Calculated properties

[MACE-MPA-0 (machine-learned potential)] orthorhombic TiV5Pd3 intermetallic (Fmm2) (remark: doubtful: it relaxed to a cell whose proportions differ from the given one's by over 8%): unit-cell volume = 521.6 Å³, number of atoms in the cell = 36
[r2SCAN+U] tetragonal Tl2CaFeF6 (thallium calcium iron fluoride) (I4/mmm): volume of the conventional unit cell = 320.0 Å³, number of formula units Z = 2
[r2SCAN] Ti2W3 (R-3m): unit-cell volume (hexagonal axes) = 239.9 Å³, number of formula units Z = 3
[HSEsol] cubic Sr2YFeO6 (strontium yttrium iron oxide) (Fm-3m) (remark: not the ground state): volume of the conventional unit cell (Z = 4) = 501.1 Å³, volume per atom = 12.53 Å³